Simulation summary

formula & space group & theory & polarization-dependent reflectance difference (555 nm) [points] \\
\hline
Cu4S5Zn & P3m1 & r²SCAN & 19 \\